arsenic(III) telluride [P3̄c1, No. 165] | r2SCAN+rVV10 | unit cell volume (70 atoms): 2056 Å³
BDyRh₃ [Pm3̄m, No. 221] | r2SCAN meta-GGA | volume of the conventional unit cell: 72.50 Å³ | number of atoms in the cell: 5
As₄Be₃Y₂ [P6̄m2, No. 187] | WC | unit cell volume: 190.9 Å³ | number of formula units Z: 1 | volume per atom: 21.21 Å³
sodium dititanate [C2/m, No. 12] | r2SCAN meta-GGA | volume of the conventional unit cell: 242.7 Å³ | number of formula units Z: 2
AlIn₃O₆ [Cm, No. 8] | SevenNet-0 (machine-learned potential) (remark: doubtful: it relaxed to a cell whose proportions differ from the given one's by over 8%) | cell volume: 258.6 Å³ | number of formula units Z: 2
LiBaSb [P-62m] | HSEsol | unit-cell volume: 281.2 Å³ | number of atoms in the cell: 9
NdOs2Al2B [P4/mmm] | DFT (PBEsol) (remark: doubtful) | unit cell volume: 96.81 Å³ | number of formula units Z: 1 | volume per atom: 16.14 Å³
AgCu₇ [Fm3̄m, No. 225] | MACE-MPA-0 (machine-learned potential) | cell volume V (Z = 4): 411.6 Å³ | volume per atom: 12.86 Å³
HfSH2 [R-3m] | HSE06+D3(BJ) | volume of the unit cell (hexagonal axes, Z = 6): 270.4 Å³
W3Al5 [Pmmm] | DFT (PBEsol) | conventional cell volume (8 atoms): 119.7 Å³ | volume per atom: 14.97 Å³
rhombohedral nickel carbide | DFT-LDA | unit cell volume (hexagonal axes, Z = 6): 222.5 Å³
AgCl₃ [P4̄2₁m, No. 113] | DFT (PBE) | unit cell volume: 267.7 Å³ | number of formula units Z: 2
Al₂InN₆Sc₃ [Cm, No. 8] | DFT (PBEsol) | unit cell volume: 251.1 Å³ | number of formula units Z: 2
RbCuF6 [R-3] | HSE06 hybrid DFT | volume of the unit cell (hexagonal axes, 24 atoms): 378.0 Å³
Ca₃S₅Sc₂ [P6₃/mmc, No. 194] | r2SCAN+rVV10 | unit cell volume (Z = 2): 411.6 Å³
LiCaP [Pnma] | r2SCAN meta-GGA | volume of the conventional unit cell (Z = 4): 228.0 Å³
AuCHfZr [R3m, No. 160] | r2SCAN meta-GGA | unit cell volume (hexagonal axes, 12 atoms): 200.6 Å³ | volume per atom: 16.72 Å³
Si₈TaW₃ [Pmmm, No. 47] | HSE06 hybrid DFT | unit cell volume: 163.4 Å³ | number of atoms in the cell: 12
MgAu2Al [P63/mmc] | DFT (PBEsol) | cell volume: 141.3 Å³ | number of atoms in the cell: 8
C₅Mo₂Si₂Ti [P3m1, No. 156] | r2SCAN-L | conventional cell volume: 118.6 Å³ | number of atoms in the cell: 10 | volume per atom: 11.86 Å³
BaSbSnZn₂ [P4/nmm, No. 129] | r2SCAN meta-GGA | cell volume V (10 atoms): 261.1 Å³
B₃CHf₄ [Pm3̄m, No. 221] | r2SCAN-L | cell volume: 108.9 Å³ | number of formula units Z: 1 | volume per atom: 13.61 Å³
thenardite (anhydrous sodium sulfate) | DFT (PBEsol) | conventional cell volume (Z = 8): 710.1 Å³
GeI₂La₂ [R3̄m, No. 166] | rVV10 | unit cell volume (hexagonal axes, 15 atoms): 568.4 Å³